Calculated properties

Cu4ZnFeGe2S8 [Amm2] / r2SCAN / constant-volume heat capacity at 50 K: 98 J/(mol K) / constant-volume heat capacity at 100 K: 206 J/(mol K) / constant-volume heat capacity at 200 K: 320 J/(mol K) / constant-volume heat capacity at 298 K: 360 J/(mol K) / constant-volume heat capacity at 600 K: 389 J/(mol K) / constant-volume heat capacity at 1000 K: 395 J/(mol K)
La5SiBi2 [#62] / r2SCAN+rVV10 / convex hull distance ΔE_hull: 0.0 meV atom⁻¹ / cohesive energy (E_coh): 4.83 eV atom⁻¹ / total DOS at the Fermi energy: 0.64 per eV per atom / bare Sommerfeld coefficient: 12.08 mJ/(mol K²) / ρ: 7.26 g/cm^3 / formation enthalpy with spin-orbit coupling: -0.931 eV atom⁻¹
Co5Mn3 [Pmm2] / PBEsol+DMFT / electronic heat capacity coefficient: 51.288 mJ/(mol K²)
Mn3AlTe6 [#6] / r2SCAN+rVV10 / convex hull distance ΔE_hull: 34 meV atom⁻¹ / cohesive energy (E_coh): 3.37 eV atom⁻¹ / total DOS at the Fermi energy: 0.31 per eV per atom / bare Sommerfeld coefficient: 7.3 mJ/(mol K²) / ρ: 5.63 g/cm^3 / formation enthalpy with spin-orbit coupling: -0.452 eV atom⁻¹
WNiIr [#44] / r2SCAN / convex hull distance ΔE_hull: 45 meV atom⁻¹ / cohesive energy (E_coh): 6.78 eV atom⁻¹ / total DOS at the Fermi energy: 0.62 per eV per atom / bare Sommerfeld coefficient: 4.35 mJ/(mol K²) / ρ: 17.81 g/cm^3 / formation enthalpy with spin-orbit coupling: -0.193 eV atom⁻¹
Ba7Bi2SbO2 [I4/mmm] / r2SCAN+rVV10 / convex hull distance ΔE_hull: 20 meV atom⁻¹ / cohesive energy (E_coh): 4.19 eV atom⁻¹ / total DOS at the Fermi energy: 0.38 per eV per atom / bare Sommerfeld coefficient: 10.8 mJ/(mol K²) / ρ: 6.15 g/cm^3 / formation enthalpy with spin-orbit coupling: -1.747 eV atom⁻¹
EuIrAl4Si2 [#123] / r2SCAN / convex hull distance ΔE_hull: 0.0 meV atom⁻¹ / cohesive energy (E_coh): 4.79 eV atom⁻¹ / total DOS at the Fermi energy: 0.28 per eV per atom / bare Sommerfeld coefficient: 5.28 mJ/(mol K²) / ρ: 5.84 g/cm^3 / formation enthalpy with spin-orbit coupling: -0.658 eV atom⁻¹
CoIr2 [#12] / r2SCAN / convex hull distance ΔE_hull: 33 meV atom⁻¹ / cohesive energy (E_coh): 6.29 eV atom⁻¹ / total DOS at the Fermi energy: 0.86 per eV per atom / bare Sommerfeld coefficient: 6.09 mJ/(mol K²) / ρ: 18.52 g/cm^3 / formation enthalpy with spin-orbit coupling: 0.027 eV atom⁻¹
SrMgPt [#62] / r2SCAN / phonon contribution to the entropy (T = 50 K): 18.9 J/(mol K) / phonon contribution to the entropy (T = 100 K): 49.5 J/(mol K) / phonon contribution to the entropy (T = 200 K): 92.7 J/(mol K) / phonon contribution to the entropy (T = 298 K): 120.9 J/(mol K) / phonon contribution to the entropy (T = 600 K): 171.9 J/(mol K) / phonon contribution to the entropy (T = 1000 K): 210.0 J/(mol K)
Sr4PtAu [#123] / r2SCAN / convex hull distance ΔE_hull: 39 meV atom⁻¹ / cohesive energy (E_coh): 3.33 eV atom⁻¹ / total DOS at the Fermi energy: 0.62 per eV per atom / bare Sommerfeld coefficient: 8.82 mJ/(mol K²) / ρ: 5.87 g/cm^3 / formation enthalpy with spin-orbit coupling: -0.610 eV atom⁻¹
FeO2 [P42nm], +0.8% uniaxial strain along [100] / PBEsol+DMFT / electronic heat capacity coefficient: 58.44 mJ/(mol K²)
CoNi2Cu3Al6 [#6] / PBEsol+DMFT / electronic heat capacity coefficient: 11.59 mJ/(mol K²)
NbW7 [P4/mmm] / PBEsol+DMFT / electronic heat capacity coefficient: 7.264 mJ/(mol K²)
MnNi2Bi [#164] / PET-OMat, harmonic, at constant volume, on a structure that the potential relaxed and DFT didn't / harmonic vibrational heat capacity at T = 298 K using a machine-learning force field (MLFF): 94.8 J/(mol K)
Ge3P4 [#215] / r2SCAN / wavenumber of the lowest-lying optical phonon at the Brillouin zone centre (negative if imaginary): 111.1 cm^-1 / mean linear thermal expansivity at 300 K: 5.605 ×10⁻⁶ K⁻¹ / Grüneisen constant γ at 300 K: 0.607 / C_p(300 K): 154.14 J/(mol K) / entropy S at T = 298.15 K: 183.40 J/(mol K)
Hf3Au5 [#123] / r2SCAN / convex hull distance ΔE_hull: 35 meV atom⁻¹ / cohesive energy (E_coh): 5.09 eV atom⁻¹ / total DOS at the Fermi energy: 0.45 per eV per atom / bare Sommerfeld coefficient: 8.56 mJ/(mol K²) / ρ: 16.93 g/cm^3 / formation enthalpy with spin-orbit coupling: -0.599 eV atom⁻¹
Ag4Au3Sn2 [#12] / r2SCAN / convex hull distance ΔE_hull: 81 meV atom⁻¹ / cohesive energy (E_coh): 3.15 eV atom⁻¹ / total DOS at the Fermi energy: 0.28 per eV per atom / bare Sommerfeld coefficient: 6.03 mJ/(mol K²) / ρ: 12.17 g/cm^3 / formation enthalpy with spin-orbit coupling: 0.000 eV atom⁻¹
YbCuBi [#186] / r2SCAN / convex hull distance ΔE_hull: 58 meV atom⁻¹ / cohesive energy (E_coh): 3.29 eV atom⁻¹ / total DOS at the Fermi energy: 0.18 per eV per atom / bare Sommerfeld coefficient: 1.29 mJ/(mol K²) / ρ: 10.67 g/cm^3 / formation enthalpy with spin-orbit coupling: -0.509 eV atom⁻¹
CaMo6S8 [R-3] / r2SCAN / phonon contribution to the entropy (T = 50 K): 44 J/(mol K) / phonon contribution to the entropy (T = 100 K): 123 J/(mol K) / phonon contribution to the entropy (T = 200 K): 286 J/(mol K) / phonon contribution to the entropy (T = 298 K): 411 J/(mol K) / phonon contribution to the entropy (T = 600 K): 657 J/(mol K) / phonon contribution to the entropy (T = 1000 K): 844 J/(mol K)
NaH2PO4·2H2O [#19] / r2SCAN / phonon contribution to the entropy (T = 50 K): 17 J/(mol K) / phonon contribution to the entropy (T = 100 K): 56 J/(mol K) / phonon contribution to the entropy (T = 200 K): 133 J/(mol K) / phonon contribution to the entropy (T = 298 K): 196 J/(mol K) / phonon contribution to the entropy (T = 600 K): 346 J/(mol K) / phonon contribution to the entropy (T = 1000 K): 482 J/(mol K)
La2Cu3Ga5 [#115] / r2SCAN / convex hull distance ΔE_hull: 18 meV atom⁻¹ / cohesive energy (E_coh): 3.91 eV atom⁻¹ / total DOS at the Fermi energy: 0.39 per eV per atom / bare Sommerfeld coefficient: 9.1 mJ/(mol K²) / ρ: 7.24 g/cm^3
CaRhAl [#62] / r2SCAN / convex hull distance ΔE_hull: 75 meV atom⁻¹ / cohesive energy (E_coh): 4.41 eV atom⁻¹ / total DOS at the Fermi energy: 0.48 per eV per atom / bare Sommerfeld coefficient: 3.39 mJ/(mol K²) / ρ: 4.86 g/cm^3
NiInGe [#129] / PET-MAD, harmonic, at constant volume, on a structure that the potential relaxed and DFT didn't / harmonic vibrational heat capacity at T = 298 K using a machine-learning force field (MLFF): 71.4 J/(mol K)
V5P4 [#87] / r2SCAN / convex hull distance ΔE_hull: 99 meV atom⁻¹ / cohesive energy (E_coh): 4.93 eV atom⁻¹ / total DOS at the Fermi energy: 0.50 per eV per atom / bare Sommerfeld coefficient: 10.62 mJ/(mol K²) / ρ: 4.95 g/cm^3